Calculations on CuMg(SeO4)2 [P21/c] with r²SCAN yield a constant-volume heat capacity at 50 K of 35 J/(mol K), a constant-volume heat capacity at 100 K of 92 J/(mol K), a constant-volume heat capacity at 200 K of 172 J/(mol K), a constant-volume heat capacity at 298 K of 215 J/(mol K), a constant-volume heat capacity at 600 K of 270 J/(mol K) and a constant-volume heat capacity at 1000 K of 288 J/(mol K). With r²SCAN, we obtain for M-O₄TaTb a constant-volume heat capacity at 50 K of 19.8 J/(mol K), a constant-volume heat capacity at 100 K of 49.8 J/(mol K), a constant-volume heat capacity at 200 K of 91.2 J/(mol K), a constant-volume heat capacity at 298 K of 113.4 J/(mol K), a constant-volume heat capacity at 600 K of 138.0 J/(mol K) and a constant-volume heat capacity at 1000 K of 145.2 J/(mol K). With r²SCAN, we obtain for MgP₂ [Pna2₁, No. 33] a constant-volume heat capacity at 50 K of 11.4 J/(mol K), a constant-volume heat capacity at 100 K of 29.7 J/(mol K), a constant-volume heat capacity at 200 K of 53.7 J/(mol K), a constant-volume heat capacity at 298 K of 63.6 J/(mol K), a constant-volume heat capacity at 600 K of 71.7 J/(mol K) and a constant-volume heat capacity at 1000 K of 73.8 J/(mol K). With r²SCAN, we obtain for O₄RhScZn [Imma, No. 74] a constant-volume heat capacity at 50 K of 15.4 J/(mol K), a constant-volume heat capacity at 100 K of 47.6 J/(mol K), a constant-volume heat capacity at 200 K of 101.5 J/(mol K), a constant-volume heat capacity at 298 K of 131.6 J/(mol K), a constant-volume heat capacity at 600 K of 161.7 J/(mol K) and a constant-volume heat capacity at 1000 K of 170.1 J/(mol K). Calculations on Ag3MnF7 [Cm] with r²SCAN+U yield a constant-volume heat capacity at 50 K of 79 J/(mol K), a constant-volume heat capacity at 100 K of 152 J/(mol K), a constant-volume heat capacity at 200 K of 220 J/(mol K), a constant-volume heat capacity at 298 K of 245 J/(mol K), a constant-volume heat capacity at 600 K of 266 J/(mol K) and a constant-volume heat capacity at 1000 K of 272 J/(mol K). With r²SCAN, we obtain for B₂S₆Sr₃ [C2/c, No. 15] a constant-volume heat capacity at 50 K of 70 J/(mol K), a constant-volume heat capacity at 100 K of 143 J/(mol K), a constant-volume heat capacity at 200 K of 202 J/(mol K), a constant-volume heat capacity at 298 K of 229 J/(mol K), a constant-volume heat capacity at 600 K of 260 J/(mol K) and a constant-volume heat capacity at 1000 K of 268 J/(mol K). Calculations on L-FMg₂N with r²SCAN yield a constant-volume heat capacity at 50 K of 6.4 J/(mol K), a constant-volume heat capacity at 100 K of 26.0 J/(mol K), a constant-volume heat capacity at 200 K of 60.4 J/(mol K), a constant-volume heat capacity at 298 K of 77.2 J/(mol K), a constant-volume heat capacity at 600 K of 93.2 J/(mol K) and a constant-volume heat capacity at 1000 K of 97.2 J/(mol K). With r²SCAN+rVV10, we obtain for AlSe [C2/m] a constant-volume heat capacity at 50 K of 13.0 J/(mol K), a constant-volume heat capacity at 100 K of 26.2 J/(mol K), a constant-volume heat capacity at 200 K of 39.8 J/(mol K), a constant-volume heat capacity at 298 K of 44.6 J/(mol K), a constant-volume heat capacity at 600 K of 48.4 J/(mol K) and a constant-volume heat capacity at 1000 K of 49.4 J/(mol K). Calculations on Al₂GaSb₃ [Cc, No. 9] with r²SCAN+rVV10 yield a constant-volume heat capacity at 50 K of 48.0 J/(mol K), a constant-volume heat capacity at 100 K of 88.8 J/(mol K), a constant-volume heat capacity at 200 K of 126.0 J/(mol K), a constant-volume heat capacity at 298 K of 138.0 J/(mol K), a constant-volume heat capacity at 600 K of 146.4 J/(mol K) and a constant-volume heat capacity at 1000 K of 148.8 J/(mol K). Calculations on C₂MgMnO₆ [R-3, No. 148] with r²SCAN+U yield a constant-volume heat capacity at 50 K of 15 J/(mol K), a constant-volume heat capacity at 100 K of 61 J/(mol K), a constant-volume heat capacity at 200 K of 120 J/(mol K), a constant-volume heat capacity at 298 K of 153 J/(mol K), a constant-volume heat capacity at 600 K of 205 J/(mol K) and a constant-volume heat capacity at 1000 K of 230 J/(mol K). Calculations on O₄Tl₃V [Imm2, No. 44] with r²SCAN yield a constant-volume heat capacity at 50 K of 83.2 J/(mol K), a constant-volume heat capacity at 100 K of 118.4 J/(mol K), a constant-volume heat capacity at 200 K of 151.2 J/(mol K), a constant-volume heat capacity at 298 K of 168.0 J/(mol K), a constant-volume heat capacity at 600 K of 188.8 J/(mol K) and a constant-volume heat capacity at 1000 K of 195.2 J/(mol K). Calculations on Cs2AgTaS4 [Fddd] with r²SCAN+rVV10 yield a constant-volume heat capacity at 50 K of 90.4 J/(mol K), a constant-volume heat capacity at 100 K of 134.4 J/(mol K), a constant-volume heat capacity at 200 K of 172.0 J/(mol K), a constant-volume heat capacity at 298 K of 184.8 J/(mol K), a constant-volume heat capacity at 600 K of 195.2 J/(mol K) and a constant-volume heat capacity at 1000 K of 198.4 J/(mol K).